Compound	Space group	Functional	Result
cubic Cu₆ScO₈I	Fm3̄m	r²SCAN	nearest neighbours (Cu–O) 1.91 Å; nearest neighbours (Sc–O) 2.22 Å; nearest neighbours (Cu–I) 3.22 Å
orthorhombic La₃Ni₂Cu₉	Immm	r²SCAN	nearest neighbours (Cu–Cu) 2.44 Å; nearest neighbours (Ni–Cu) 2.50 Å; nearest neighbours (La–Cu) 2.88 Å; nearest neighbours (La–Ni) 2.93 Å